Calculations on Sn3SiO8 in P2 with rigid-ion Morse (force field) yield a unit cell volume of 131.2 Å³, a number of atoms in the cell of 12 and a volume per atom of 10.94 Å³.
With DFT-PBE, we obtain for Sr2HfZrO6 in P4/mmm a unit cell volume of 144.1 Å³ and a number of formula units Z of 1.
Calculations on LaMn2As2 in I4/mmm with DFT-r2SCAN yield a unit cell volume of 204.9 Å³ and a number of atoms in the cell of 10.
With DFT-PBEsol, we obtain for HfZrN2 in C2/m a unit cell volume of 185.0 Å³ and a number of formula units Z of 4.
Calculations on Ta5Pt3 in Cmmm with DFT-r2SCAN yield a unit cell volume of 267.8 Å³, a number of formula units Z of 2 and a volume per atom of 16.74 Å³.
Calculations on Ga3PBi2 in Imm2 with DFT-PBEsol yield a unit cell volume of 327.2 Å³ and a number of formula units Z of 2.
With SevenNet-l3i5 (machine-learned potential), we obtain for C4H7I2NTe2 in Cc a unit cell volume (64 atoms) of 1264 Å³ and a volume per atom of 19.75 Å³.
Calculations on C7H6ClNO2 in P-1 with CHGNet 0.3.0+D3(BJ) (machine-learned potential) yield a unit cell volume (34 atoms) of 347.8 Å³.
Calculations on TaCo8 in I4/mmm with DFT-PBEsol yield a unit cell volume of 197.7 Å³ and a number of atoms in the cell of 18.
With DFT-r2SCAN, we obtain for Ir3S8 in R-3 a unit cell volume (hexagonal axes) of 551.4 Å³, a number of formula units Z of 3 and a volume per atom of 16.71 Å³.
With DFT (LDA), we obtain for W3MoSSe7 in P3m1 a unit cell volume of 229.7 Å³ and a number of formula units Z of 1.
Calculations on Fe2Ni3Ag in P4/mmm with DFT-r2SCAN (remark: doubtful: it relaxed to a cell whose proportions differ from the given one's by over 8%) yield a unit cell volume (6 atoms) of 73.49 Å³ and a volume per atom of 12.25 Å³.
Calculations on AgZrO3 in P-1 with DFT-r2SCAN yield a unit cell volume of 140.3 Å³, a number of atoms in the cell of 10 and a volume per atom of 14.03 Å³.
With DFT-PBE, we obtain for ScTi3C4 in Pm-3m a unit cell volume of 85.68 Å³, a number of atoms in the cell of 8 and a volume per atom of 10.71 Å³.
Calculations on AlGeSi6 in R3 with PET-OMat-S (machine-learned potential) yield a unit cell volume (hexagonal axes) of 461.6 Å³, a number of atoms in the cell of 24 and a volume per atom of 19.23 Å³.
With DFT-r2SCAN, we obtain for NaVO3 in C2/c a unit cell volume (Z = 8) of 466.4 Å³.